Crystal; Symmetry; Case; Method; Remark; Result; observed
InAl2Co6Zr3; #71; -; PET-OMat-S (machine-learned potential); -; bulk modulus 149 GPa; -
AgScS2; R3m; -; r2SCAN + SOC; -; "valence spin splitting 39 meV; conduction spin splitting 1 meV"; -
Eu3TaAs3O; Pnma; -; r2SCAN+rVV10; -; energy of formation -1.71 eV per atom; -
RhLa4AsTe2; #10; -; r2SCAN+rVV10; -; volume 31.1 Å³ per atom; -
3C-SiC; #216; complex of a vacancy on the C sublattice and Al substituting for Si; DFT-HSE06; -; "transition level above valence band (+1/0) 2.09 eV; transition level below conduction band (+1/0) 0.13 eV"; -
IrCo5; #59; -; r2SCAN + SOC; -; "magnetic anisotropy constant 1.43 MJ/m³; magnetic anisotropy energy 0.12 meV per magnetic atom; magnetic anisotropy field 2.1 T; magnetic hardness parameter 0.77; bound on the energy product 604 kJ/m³; spin magnetisation 1.74 T"; -
In3AsSe3; #8; for T = 600 K; r2SCAN+rVV10; -; "frequency below which heat is carried (50%) 35 cm-1; frequency below which heat is carried (90%) 75 cm-1"; -
P3221 SiO2(10-10) on Fm-3m CaF2(110); -; -; r2SCAN+rVV10; -; shortest distance across 1.62 Å; -
Be2Si2PAs3; #5; -; DFT-PBEsol; doubtful; "mean electronic relative permittivity 10.65; long-wavelength refractive index (mean over directions) 3.264"; -
YLaTe3; #63; La self-interstitial; r2SCAN+rVV10 with HSE06 band edges; further charges may be stable; "transition level above valence band (+3/+2) 0.37 eV; transition level below conduction band (+3/+2) 0.20 eV; transition level above valence band (+2/+1) 0.48 eV; transition level below conduction band (+2/+1) 0.09 eV; transition level above valence band (+1/0) 0.55 eV; transition level below conduction band (+1/0) 0.02 eV"; -
MgZr2Zn6; P6/mmm; -; DFT-r2SCAN; -; "absorption of a small sphere in water (400 to 700 nm) 15 μm²/μm³; absorption of a small sphere in water (700 to 1350 nm) 5.1 μm²/μm³"; -
BaSiN2; #64; Si self-interstitial; r2SCAN with HSE06 band edges; further charges may be stable; "unpaired electrons (charge +4) 0.00; unpaired electrons (charge +3) 1; unpaired electrons (charge +2) 0.00; unpaired electrons (charge +1) 1; unpaired electrons (charge 0) 0.00"; -
MoAl5; P6322; -; DFT-r2SCAN; -; "field gradient Vzz (Mo) 7.02 ×10²¹ V/m²; field gradient's asymmetry (Mo) 0.00; quadrupole coupling size (Mo) 3.73 MHz; highest NQR line (Mo) 1.12 MHz"; -
ZrS2; #186; self-trapped hole; r2SCAN+rVV10; no self-trapped carrier was found; trapping energy 0.00 eV; -
Mn2Fr3Cl8; #12; -; DFT-HSE06; -; calculated gap of one spin 6.18 eV; -
CeLaS2F2; #99; -; DFT-r2SCAN; -; "mean Bader basin volume (La) 18.6 Å³; mean Bader basin volume (Ce) 18.2 Å³; mean Bader basin volume (S) 26.0 Å³; mean Bader basin volume (F) 12.0 Å³"; -
Sb on diamond(110); -; -; DFT-r2SCAN; -; interface energy 3.54 J/m²; -
LaP5; #11; -; DFT-r2SCAN; -; "electronic permittivity 12.0; ionic permittivity 4.02; refractive index 3.47; birefringence 0.215; reflectance below the gap 0.305; electronic polarisability 24.7 Å³ per formula unit"; -
CsRbCa2As2; P4mm; -; MACE-MPA-0 (machine-learned potential); -; lowest optical phonon at the zone centre (negative if imaginary) 52.44 cm⁻¹; -
V2O5; #62; -; r2SCAN+rVV10; -; "density 3.49 g/cm³; cohesive energy 5.91 eV/atom"; V2O5 (Pmmn): density 3.35 g/cm³ (298 K), cohesive energy 5.56 eV per atom
CoSe5; P2/m; -; DFT-r2SCAN; -; "unscreened plasma energy of free electrons 3.19 eV; least unscreened plasma energy over polarisations 1.52 eV; lowest plasmon 6.57 eV; sunlight absorbed by an opaque piece 49 %; daylight through a 10 nm film 22 %; width of hyperbolic range 0.14 eV"; -
As2SeS2; #14; Ge substituting for As, on the 4e position, fractional coordinates 0.29, 0.67, 0.98; DD-RSH-CAM; -; "transition level above valence band (+1/0) 0.55 eV; transition level below conduction band (+1/0) 1.40 eV; transition level above valence band (0/-1) 0.92 eV; transition level below conduction band (0/-1) 1.04 eV"; -
Ir2TaTi5; #115; -; SevenNet-l3i5 (machine-learned potential); -; "elastic constant C44 32.26 GPa; Poisson's ratio (Hill average) 0.422; longitudinal speed of sound in a polycrystal 4.799 km/s; transverse speed of sound in a polycrystal 1.763 km/s; elastic Debye temperature 236.2 K"; -
Sn2RuLa5 (010) surface; #55; film thickness 6.2 Å; DFT-HSE06; -; density of states within about 0.2 eV of the Fermi level 0.720 states/eV per atom; -